First-principles data

- Ni₂B in C2/m: GGA-PBEsol lowest optical phonon frequency at Γ (imaginary shown as negative) 191.1 cm^-1
- InGa2As3 in Cc, Ga vacancy, site 4a at 0.5 0.25 -0.0, in the growth that favours it most: r2SCAN+rVV10 with HSE06 band edges formation energy E_f of the defect with charge +1 for a Fermi level at the top of the valence band 1.74 eV, formation energy E_f of the defect with charge 0 for a Fermi level at the top of the valence band 2.48 eV, formation energy E_f of the defect with charge -1 for a Fermi level at the top of the valence band 3.26 eV, formation energy E_f of the defect with charge -3 for a Fermi level at the top of the valence band 4.14 eV
- WSe2 in P63/mmc, Ar migration by the interstitial mechanism, bulk 2H, charge 0: r2SCAN meta-GGA (remark: r2SCAN's barrier changed by -0.32 eV from the smaller supercell to the larger, so it may not be converged in the cell's size) Em in the (0 0 1) plane 1.60 eV
- NiSi(100) contact on Si(111): r2SCAN meta-GGA (remark: an idealized interface; this method failed its lab check) electron Schottky barrier height 0.28 eV, ΦBp 0.49 eV
- ZrSn4S2Se8 in Cm: r2SCAN+D3(BJ)+SOC hole effective mass mh* harmonically averaged over directions 0.491 mₑ
- PtIn₃ in Pnma: r2SCAN meta-GGA free-carrier plasma energy without interband screening 5.09 eV, lowest principal unscreened plasma frequency 4.46 eV, ħω of the lowest plasmon 12.23 eV, negative of the ratio of the real to the imaginary part of the permittivity at 633 nm 0.47, solar energy absorption of an opaque layer 29 %, light transmittance τv of a 10 nm layer 15 %
- MnFe2Rh in F-43m: r2SCAN meta-GGA E_f -0.07 eV/atom
- Na3In3VCl8 in R-3m: r2SCAN + spin-orbit coupling μ_orb of V (spins ∥ c) -0.025 Bohr magnetons, local orbital moment on V for spin quantisation along the a axis -0.026 Bohr magnetons
- PtTeS/PtSSe bilayer: r2SCAN+rVV10 interlayer binding energy 15.8 meV Å⁻², vertical distance between the layers 3.29 angstrom, interface dipole 0.298 eV
- a-SiO₂–CaO (63 mol% SiO₂, 37 mol% CaO): r2SCAN+rVV10 (remark: a learned potential made the glass; this method failed its lab check; its conductivities tend to be low) κAF at 600 K 0.965 W/mK
- Zr4Fe2Pd2Bi3Sb in C2: GGA-PBEsol incompressibility 130 GPa
- RbBeP in P63/mmc: r2SCAN meta-GGA mass per unit volume 3.094 g/cm^3, mean distance to the closest neighbouring atom 2.615 angstrom, unit cell dimension a 3.760 angstrom, c-axis length 11.00 angstrom, average Rb-site bond length (12 nearest neighbors) 3.503 angstrom
- Y2RhSbO7 in Imma: r2SCAN + spin-orbit coupling undoped electrical conductivity over relaxation time at 900 K 0.0013 ×10¹⁸ per Ω m s
- MgHfPt₂ in Fm3̄m: PET-OMAD-S (machine-learned potential) (remark: without LO-TO splitting) highest optical phonon frequency at Γ 269 cm^-1
- Ca₃Te₂Se in Immm: r2SCAN+rVV10 effective electron mass in the b direction 0.34 mₑ, electron mass parallel to the a-axis 0.40 mₑ, electron effective mass along c 0.42 mₑ
- Pd₃Pt₄Ag₂ in P3m1: r2SCAN meta-GGA Pd 4d electron count per atom (filled states) 9.3, palladium 4d band centre (filled states only, Fermi level at zero) -2.47 eV, Pt 5d electron count per atom (filled states) 9.0, platinum 5d band centre (filled states only, Fermi level at zero) -3.06 eV, Ag 4d electron count per atom (filled states) 9.9, silver 4d band centre (filled states only, Fermi level at zero) -4.47 eV
- Hf₂CoNi₆ in C2/m: r2SCAN meta-GGA principal EFG component Vzz at the Hf site 9.06 ×10²¹ V/m², asymmetry parameter η of the Hf EFG tensor 0.16, Hf NQCC (absolute value) 739 MHz, maximum hafnium nuclear quadrupole resonance (NQR) frequency 158 MHz, principal EFG component Vzz at the Co site -0.37 ×10²¹ V/m², asymmetry parameter η of the Co EFG tensor 0.62
- Ti₃Hg₄B₄ in P3̄m1: r2SCAN meta-GGA cell volume per atom 14.1 Å³ per atom
- ZrS₂/Mo₀.₂₅W₀.₇₅Se₂ bilayer: r2SCAN+rVV10 interlayer binding energy 15.7 meV Å⁻², vertical distance between the layers 3.41 angstrom, interface dipole 0.118 eV
- Mn5ON4 in Immm: r2SCAN meta-GGA E_f -0.83 eV/atom
- MnPd3Au6 in P-1: r2SCAN meta-GGA magnitude of the Mn spin magnetic moment with spin-orbit coupling 4.30 Bohr magnetons
- C₁₆H₁₄O₂S in P1̄: r2SCAN+rVV10 principal EFG component Vzz at the S site -19.7 ×10²¹ V/m², asymmetry parameter η of the S EFG tensor 0.22, S NQCC (absolute value) 33.0 MHz, maximum sulfur nuclear quadrupole resonance (NQR) frequency 16.6 MHz
- RbGdTeS in R3m, 155Gd Mössbauer effect: r2SCAN+rVV10 Gd IS (vs. SmPd₃ source) 0.53 mm/s, electric quadrupole interaction parameter eQV_zz for gadolinium 1.83 mm/s, principal EFG component Vzz at the Gd site 4.15 ×10²¹ V/m², asymmetry parameter η of the Gd EFG tensor 0.00
- Li₂PbSnBr₆ in R3: r2SCAN+rVV10 average QTAIM atomic volume of Li 3.9 Å^3, average QTAIM atomic volume of Pb 26.7 Å^3, average QTAIM atomic volume of Sn 25.3 Å^3, average QTAIM atomic volume of Br 37.5 Å^3